Simulation summary

With r²SCANh, we obtain for beta-K2SO4-type Ba₂SiO₄ a cell volume (Z = 4) of 445.2 Å³.